trigonal Mn$_{3}$Hg$_{3}$S$_{4}$Te$_{2}$ [P3m1, trigonal] by hybrid DFT (HSE06) (remark: another spin order may be lower) -> net moment 14.99 μB/formula unit
monoclinic Ni$_{4}$CoSn [C2/m, monoclinic] by DFT-PBEsol (remark: another spin order may be lower) -> net magnetic moment 2.39 μB per formula unit
tetradymite-type Bi$_{2}$Te$_{2}$Se [R$\bar{3}$m, rhombohedral] by optB88-vdW -> total spin moment 0.00 μB/formula unit
tetragonal Mg$_{4}$Be$_{16}$Se$_{17}$S$_{3}$ [P$\bar{4}$m2, tetragonal] by r2SCAN+rVV10 -> magnetic moment per formula unit 0.00 μB
hexagonal CsRb$_{2}$Fe$_{3}$F$_{9}$ [P6$_{3}$/mmc, hexagonal] by PBE+U -> total magnetic moment 0.00 μB/formula unit
monoclinic Ag$_{2}$Ni$_{3}$O$_{6}$ [C2/m, monoclinic] by r2SCAN+U -> magnetic moment per formula unit 0.00 μB
tetragonal Pd$_{2}$Cu$_{8}$Be$_{9}$Pb [P4/nmm, tetragonal] by DFT (r2SCAN) -> total spin moment 0.00 μB/formula unit
tetragonal MnFeCo$_{2}$Ni$_{2}$GaGe [P$\bar{4}$m2, tetragonal] by DFT (r2SCAN) -> total spin moment 11.3 μB/formula unit
monoclinic Fe$_{2}$NiPd [C2/m, monoclinic] by PBEsol+SOC (remark: another spin order may be lower) -> total magnetic moment per formula unit 6.37 μB
CsBr2F [Pmmm] by r2SCAN+rVV10 -> total magnetic moment per formula unit 0.00 μB
orthorhombic La$_{2}$Co$_{4}$SbAs$_{3}$ [Amm2, orthorhombic] by PBEsol+SOC (remark: another spin order may be lower) -> net magnetic moment 3.39 μB/formula unit
orthorhombic NiRuPt$_{2}$ [Pmmm, orthorhombic] by DFT (r2SCAN) -> total magnetic moment per formula unit 0.00 μB
inverse spinel NiFe2O4 [Imma] by hybrid DFT (HSE06) -> net moment 2.00 μB/formula unit
tetragonal Mo$_{2}$CuAl$_{5}$ [P4/mmm, tetragonal] by DFT (r2SCAN) -> magnetic moment 0.00 μB/formula unit
rhombohedral NiRuCl$_{6}$ [R$\bar{3}$, rhombohedral] by r2SCAN+U -> net moment 0.00 μB/formula unit
rhombohedral TiTaB$_{4}$ [R$\bar{3}$m, rhombohedral] by DFT (r2SCAN) -> total spin moment 0.00 μB per formula unit
orthorhombic LiBr·H$_{2}$O [Cmcm, orthorhombic] by DFT (r2SCAN) -> M$_{tot}$ 0.00 μB per formula unit
monoclinic SbSiSe$_{4}$ [C2/m, monoclinic] by r2SCAN+rVV10 -> magnetic moment per formula unit 0.00 μB
orthorhombic BaBiAuO$_{2}$ [Cmcm, orthorhombic] by DFT (r2SCAN) -> total magnetic moment per formula unit 0.00 μB
monoclinic Ba$_{2}$NdBiO$_{6}$ [C2/m, monoclinic] by DFT (r2SCAN) (remark: 4f moments left out) -> total magnetic moment 0.00 μB per formula unit
La4AuTe3 [Pm-3m] by DFT (r2SCAN) (remark: the magnetic order is undecided) -> net magnetic moment 1.40 μB per formula unit
Cs2TlNbTe4 [I-42m] by r2SCAN+rVV10 -> total magnetic moment 0.00 μB per formula unit
tetragonal Fe$_{5}$CoRhPd$_{3}$ [P4mm, tetragonal] by DFT-PBE (remark: another spin order may be lower) -> magnetic moment 17.92 μB/formula unit
monoclinic Fe$_{5}$Ir [C2/m, monoclinic] by mBEEF (remark: another spin order may be lower) -> total spin moment 14.35 μB per formula unit
Rb7CuF9 [C2/m] by DFT (r2SCAN) -> magnetic moment per formula unit 0.00 μB
orthorhombic BaGaH$_{5}$ [Pmn2$_{1}$, orthorhombic] by DFT (r2SCAN) -> magnetic moment 0.00 μB/formula unit
tetragonal GaMoO$_{4}$ [I4$_{1}$/a, tetragonal] by DFT (r2SCAN) -> magnetic moment 1.00 μB per formula unit
tetragonal Co$_{3}$ZnFe$_{8}$O$_{16}$ [P$\bar{4}$m2, tetragonal] by PBE+U -> total spin moment 31.00 μB/formula unit
triclinic NaCaSnCl$_{5}$ [P1, triclinic] by r2SCAN+rVV10 -> total spin moment 0.00 μB per formula unit
orthorhombic Sc$_{6}$Co$_{2}$Zn [Immm, orthorhombic] by DFT (r2SCAN) -> total magnetic moment per formula unit 0.00 μB
monoclinic Sr$_{2}$LaSbO$_{6}$ [P2$_{1}$/c, monoclinic] by DFT (r2SCAN) -> magnetic moment 0.00 μB/formula unit
W3ReSi8 [Cmmm] by DFT (r2SCAN) -> total spin moment 0.00 μB/formula unit